Simulation summary

Tm5Pt4 (Pnma) was studied in r2SCAN meta-GGA, where its volume per atom equals 21.8 Å3/atom.
NaI·2H2O (P-1) was studied in r2SCAN+rVV10, where its calculated energy band gap equals 4.31 eV.